DFT results

Crystal & Space group & Method & Result \\
\hline
FeGaN$_{2}$ & Pna2$_{1}$ & r2SCAN+rVV10 & magnetic moment 0.00 μB per formula unit \\
CaCoTeO$_{5}$ & C2/c & r2SCAN+U & magnetic moment 0.00 μB per formula unit \\
CrSiTe3 & R-3 & r²SCAN & total magnetic moment 3.0 μB per formula unit \\
InCrS$_{2}$ & Cm & r2SCAN+rVV10 & total magnetic moment per formula unit 0.00 μB \\